cubic BCdRh3 [Pm-3m] was studied in r²SCAN, where its calculated density equals 10.35 g cm⁻³, its cohesive energy per atom equals 4.95 eV/atom and its electronic density of states at the Fermi level N(EF) equals 0.82 per eV per atom. Within r²SCAN, α-Ti [P63/mmc] is found to have a calculated density of 4.59 g cm⁻³, an E_hull (compound itself excluded from the hull) of 22 meV atom⁻¹, a cohesive energy per atom of 4.67 eV/atom and an electronic density of states at the Fermi level N(EF) of 0.81 per eV per atom. When it is measured, the density is 4.5 g/cm³ (298 K) and the cohesive energy is 4.87 eV per atom. tetragonal CrCl2 (chromium(II) chloride) [I4/mmm] was studied in PBE, where its calculated density equals 2.43 g cm⁻³, its E_hull (compound itself excluded from the hull) equals 117 meV atom⁻¹ and its cohesive energy per atom equals 3.26 eV/atom. In experiments on CrCl2 (Pnnm), the density is 2.88 g/cm³ (298 K) and the cohesive energy is 3.58 eV per atom (heats of formation). Within PBEsol, orthorhombic AsGaInSb [Pmm2] (ε_biax = -1.5% in the (010) plane) is found to have an E_strain of 4.358 meV atom⁻¹ and an average in-plane normal stress (+ tensile, − compressive) of -1.606 GPa. Within HSE06@PBE, zincblende boron nitride is found to have a computed E_gap of 5.9 eV. Measurements on BN (F-43m) find a band gap of 6.4 eV (cubic). Within PBE, rhombohedral Ca2Li2Te3 [R-3m] is found to have a calculated density of 3.97 g cm⁻³, an E_hull (compound itself excluded from the hull) of 0 meV atom⁻¹ and a cohesive energy per atom of 3.43 eV/atom. Within r2SCAN with independent particles and G0W0's gap, where absorption reaches 1 per μm, trigonal LiMoO6Ta [P31c] (gap: G0W0, wavelength: 285, thickness: 500) (remark: by direct transitions alone, 0.05 eV above the indirect gap) is found to have an E(α = 1 μm⁻¹) of 3.73 eV. Within r²SCAN, tetragonal As2BaGa2 [I4/mmm] is found to have a net spin moment of 0.0 Bohr magnetons per atom. Within G0W0@r2SCAN, Lu2MgSe4 [Fd-3m] (start: r²SCAN) is found to have a minimum direct band gap Eg (G0W0 on r2SCAN) of 3.05 eV and a r2SCAN-based G0W0 direct–fundamental gap difference of 0.00 eV. K2C2 [I41/acd] was studied in r²SCAN, where its net spin moment equals 0.0 Bohr magnetons per atom. tetragonal Bi2BrO4Tb [P4/mmm] was studied in PBE, where its formation energy per atom equals -2.0 eV/atom. Within r²SCAN, HfCo2Si2 [I4/mmm] is found to have a net spin moment of 0.0 Bohr magnetons per atom. Within PBEsol, hexagonal AlCWZr [P63mc] (in the NbWAlC lattice) is found to have a computed E_gap of 0.0 eV. Within PBEsol, monoclinic PdS6Ta2 [C2/m] is found to have a calculated density of 6.76 g cm⁻³ and an electronic density of states at the Fermi level N(EF) of 0.05 per eV per atom. Within PBE, the (103) surface of Pt2BeB2 [I4/mmm] is found to have a workfunction of 4.8 eV. Within r²SCAN, CsFeOSe [C2/m] is found to have a formation energy per atom of -1.3 eV/atom.